{"compound": "C16H4F6P2Te2", "space_group": "P-1", "method": "TASK", "calculated energy gap [eV]": 1.50}
{"compound": "Tl2HgI2F2", "space_group": "C2/m", "method": "DFT-HSE06", "calculated energy gap [eV]": 2.48}